DFT results

Formula; Symmetry; Case; Method; Result
HgZn5S6; C222; -; Stillinger-Weber (force field); lowest optical-branch frequency at the BZ center (negative for an imaginary mode) 81.93 1/cm
AgNb5; Cmmm, orthorhombic; -; HSE06 hybrid DFT; lowest optical-branch frequency at the BZ center (negative for an imaginary mode) 97.33 1/cm
VTi3C2; Imma, orthorhombic; (110)-oriented surface, outermost layer Ti, subsurface TiVC and, on the other side, outermost layer C, subsurface Ti; r2SCAN meta-GGA; "averaged surface energy E_surf 2.69 J/m²; average of the principal surface stresses (mean of both faces, tension positive) 0.7 N/m"
Al2MgLa3; P-3m1, trigonal; -; r2SCAN meta-GGA; "5d-projected local density of states at the Fermi level per eV per lanthanum atom 0.74; 4f-projected local density of states at the Fermi level per eV per lanthanum atom 0.084; 3p-projected local density of states at the Fermi level per eV per aluminum atom 0.31"
MoTa6; R-3m, rhombohedral; -; r2SCAN meta-GGA; "smallest tantalum–tantalum separation d_min 2.74 angstrom; Ta–Mo nearest-neighbor distance 2.78 angstrom"
CuLi6O4; P42/nmc, tetragonal; -; r2SCAN shifted to the HSE06 gap; "ordinary refractive index at 589 nm 1.78; RI at 589 nm (along c) 1.71"
MnMg2SrSe4; Cmcm, orthorhombic; -; r2SCAN meta-GGA; mean combined spin moment of each Mn atom and the polarization it induces 4.89 μ_B
Bi2Pd2Ba; P4/nmm, tetragonal; -; r2SCAN+rVV10; "width of the photon-energy range with hyperbolic dispersion 0.00 eV; avg. Im ε_inter for λ from 800 to 2500 nm 31"